Computed values

- GdMo4C4 (space group I4/m): r2SCAN energy above hull 0.0 meV/atom, cohesive energy 6.59 eV/atom, states at Fermi level 0.51 per eV per atom, unenhanced Sommerfeld coefficient 10.89 mJ/(mol K²), density 8.53 g/cm³
- Ba3YZr2O9 (space group P-3m1): r2SCAN energy above hull 60 meV/atom, cohesive energy 6.53 eV/atom, states at Fermi level 0.38 per eV per atom, unenhanced Sommerfeld coefficient 13.3 mJ/(mol K²), density 5.85 g/cm³
- LiAg2NpS4 (space group P2/m): r2SCAN energy above hull 77 meV/atom, cohesive energy 3.91 eV/atom, states at Fermi level 0.06 per eV per atom, unenhanced Sommerfeld coefficient 1.12 mJ/(mol K²), density 6.21 g/cm³, formation energy with spin-orbit coupling -0.978 eV/atom
- BaNiPtGe2 (space group I-4m2): r2SCAN energy above hull 100 meV/atom, cohesive energy 4.64 eV/atom, states at Fermi level 0.57 per eV per atom, unenhanced Sommerfeld coefficient 6.75 mJ/(mol K²), density 8.29 g/cm³, formation energy with spin-orbit coupling -0.607 eV/atom
- Ni7ZnSb2 (space group I4/mmm): r2SCAN energy above hull 97 meV/atom, cohesive energy 3.97 eV/atom, states at Fermi level 0.71 per eV per atom, unenhanced Sommerfeld coefficient 16.6 mJ/(mol K²), density 8.74 g/cm³, formation energy with spin-orbit coupling -0.054 eV/atom
- Th4Ge3N2 (space group C2/m): r2SCAN energy above hull 41 meV/atom, cohesive energy 6.24 eV/atom, states at Fermi level 0.12 per eV per atom, unenhanced Sommerfeld coefficient 2.52 mJ/(mol K²), density 8.99 g/cm³, formation energy with spin-orbit coupling -1.248 eV/atom
- AgMnF5 (space group C2/c): r²SCAN+U energy above hull 2 meV/atom, states at Fermi level 0.19 per eV per atom, unenhanced Sommerfeld coefficient 3.22 mJ/(mol K²), density 4.38 g/cm³
- Ta4CoAs (space group I422): r2SCAN energy above hull 0.0 meV/atom, cohesive energy 6.95 eV/atom, states at Fermi level 0.31 per eV per atom, unenhanced Sommerfeld coefficient 4.44 mJ/(mol K²), density 14.88 g/cm³, formation energy with spin-orbit coupling -0.394 eV/atom
- Ti2NbC (space group C2/m): r2SCAN energy above hull 80 meV/atom, cohesive energy 6.34 eV/atom, states at Fermi level 0.82 per eV per atom, unenhanced Sommerfeld coefficient 7.76 mJ/(mol K²), density 5.83 g/cm³
- dhcp Al: r2SCAN energy above hull 16 meV/atom, cohesive energy 3.58 eV/atom, states at Fermi level 0.35 per eV per atom, unenhanced Sommerfeld coefficient 0.83 mJ/(mol K²), density 2.80 g/cm³; vs experimental value: Al (Fm-3m): cohesive energy = 3.39 eV per atom (0 K); Al (fcc, Fm-3m): Sommerfeld coefficient = 1.36 mJ/(mol K²), density = 2.7 g/cm³
- YRh4Zn8 (space group I4/mmm): r2SCAN energy above hull 31 meV/atom, cohesive energy 3.36 eV/atom, states at Fermi level 0.32 per eV per atom, unenhanced Sommerfeld coefficient 9.8 mJ/(mol K²), density 8.54 g/cm³
- Eu2MgTaO6 (space group P21/c): r2SCAN energy above hull 0.0 meV/atom, cohesive energy 6.42 eV/atom, states at Fermi level 1.02 per eV per atom, unenhanced Sommerfeld coefficient 24.0 mJ/(mol K²), density 8.13 g/cm³, formation energy with spin-orbit coupling -3.316 eV/atom